compound & space group & functional & result \\
\hline
C$_{3}$N$_{2}$Nb$_{2}$Ti$_{3}$ & No. 166 & r2SCAN & cell volume (hexagonal axes, 30 atoms) 310.5 Å³ \\
C$_{5}$Si$_{4}$Sn & No. 160 & GFN1-xTB (tight binding) & cell volume (hexagonal axes, 30 atoms) 349.5 Å³ \\
Br$_{2}$Cl$_{2}$I$_{2}$Rb$_{2}$Te & No. 12 & HSE06 & cell volume (Z = 2) 708.3 Å³ \\
CsCl-type AlPt & - & PBEsol & cell volume (Z = 1) 28.66 Å³; volume per atom 14.33 Å³ \\